DFT results

Q: What does DFT (r2SCAN) give for BaP8 (barium phosphide) in P-1, triclinic?
A: The unit cell volume (18 atoms) is 405.5 Å³ and the volume per atom is 22.53 Å³.

Q: What does DFT (r2SCAN) give for Pd4Zn2InSn intermetallic in P4/mmm, tetragonal?
A: The unit cell volume is 126.7 Å³ and the number of atoms in the cell is 8.

Task: estimate the r2SCAN+D3(BJ) result for V4IBr7 in P3m1 (remark: not the ground state).
Answer: unit cell volume (12 atoms) 318.9 Å³

Task: estimate the EAM (force field) result for Ti2WAl in Fm-3m.
Answer: unit cell volume 280.9 Å³, number of formula units Z 4 and volume per atom 17.56 Å³

Q: What does DFT-PBEsol give for Co2PtGeSi2 in Amm2, orthorhombic?
A: The unit cell volume (Z = 2) is 163.5 Å³.

Q: What does DFT (LDA) give for BeHgS2 (beryllium mercury sulfide) in P-4m2, tetragonal?
A: The unit cell volume (Z = 1) is 74.47 Å³.

Q: What does vdW-DF-cx give for 1T-platinum diselenide in P-3m1, trigonal?
A: The unit cell volume is 62.44 Å³ and the number of formula units Z is 1.

Q: What does DFT (r2SCAN) give for Ba3Bi2WO9 (barium bismuth tungsten oxide) in P-3c1, trigonal?
A: The unit cell volume (30 atoms) is 491.4 Å³.